First-principles data

We ran DFT (r2SCAN) on CaCu2SiSe4 in I-42m and found that its largest shear thickness coupling k2 is 18.7 %, its largest clamped film e31f is 0.99 C/m² and its largest harvesting figure is 9.7 GPa.
When ordered Ba0.5Sr0.5Te0.5S0.5 in R3m is calculated with r2SCAN+rVV10 and r2SCAN, the largest shear thickness coupling k2 is 0.3 %, the largest clamped film e31f is 0.09 C/m² and the largest harvesting figure is 0.08 GPa.
We ran DFT (r2SCAN) on K6CdO4 in P6_3mc and found that its largest shear thickness coupling k2 is 1.5 %, its largest clamped film e31f is 0.19 C/m² and its largest harvesting figure is 0.48 GPa.
When Y2VO4(PO4) in I-4m2 is calculated with DFT (r2SCAN), the largest shear thickness coupling k2 is 1.6 %, the largest clamped film e31f is 0.36 C/m² and the largest harvesting figure is 1.5 GPa.